First-principles data

HSE06 hybrid DFT gives trigonal Li2TeF6 (space group #162) a cell volume V (Z = 1) of 104.8 Å³ and a volume per atom of 11.64 Å³.
r²SCAN+rVV10 gives orthorhombic Hg2GaCl5 (space group #67) a cell volume V of 1055 Å³, a number of atoms in the cell of 32 and a volume per atom of 32.98 Å³.
EAM (force field) gives orthorhombic TaTi2Fe (space group #40) (remark: doubtful: it relaxed to a cell whose proportions differ from the given one's by over 8%) a cell volume V of 261.7 Å³ and a number of atoms in the cell of 16.
r2SCAN meta-GGA gives tetragonal NdCd6 (space group #123) a cell volume V (7 atoms) of 172.7 Å³.